We ran r2SCAN+U on CsK2Fe3F12 in Pmma and found that its unit cell volume (36 atoms) is 562.3 Å³ and its volume per atom is 15.62 Å³.
When YVO3 in Pm-3m is calculated with PET-OMat-S (machine-learned potential), the unit cell volume (Z = 1) is 58.86 Å³.
When YHfCu4 in P4/mmm is calculated with PET-OMAD-S (machine-learned potential), the unit cell volume (Z = 1) is 94.21 Å³ and the volume per atom is 15.70 Å³.
We ran r²SCAN on Ca2Y6SbSe7 in Fm-3m and found that its unit cell volume is 1606 Å³ and its number of formula units Z is 4.
When SiSe2 in P3221 is calculated with r²SCAN, the unit cell volume is 231.3 Å³, the number of atoms in the cell is 9 and the volume per atom is 25.70 Å³.
We ran PET-OMAD-S (machine-learned potential) on InGa2PAs2 in Imm2 and found that its unit cell volume is 282.2 Å³ and its number of formula units Z is 2.
When Pt3NiGeSi3 in Pm is calculated with SevenNet-l3i5 (machine-learned potential), the unit cell volume (Z = 1) is 119.8 Å³.
We ran revPBE on CsHgSb in P63/mmc and found that its unit cell volume (Z = 2) is 267.1 Å³ and its volume per atom is 44.52 Å³.
We ran GGA-PBEsol on Y2SSe2 in C2/m and found that its unit cell volume is 531.7 Å³ and its number of atoms in the cell is 20.
We ran SevenNet-0 (machine-learned potential) on Mg2TiPb in C2/m and found that its unit cell volume (8 atoms) is 171.2 Å³ and its volume per atom is 21.40 Å³.
We ran r²SCAN on Na2CaCdAs2 in Pmc21 and found that its unit cell volume (Z = 2) is 282.5 Å³.
When PtCl3I in C2/m is calculated with rVV10, the unit cell volume (Z = 4) is 510.1 Å³.